Q: What does r²SCAN+rVV10 give for hafnium ditelluride (HfTe2) (P6_3mc)?
A: The lowest optical phonon at the zone centre (negative if imaginary) is 16.27 cm⁻¹.

Q: What does r²SCAN+rVV10 give for UTlH2Cl8 (P-1)?
A: The other spins edge below the valence band top is 0.86 eV and the other spins edge above the conduction band bottom is 0.25 eV.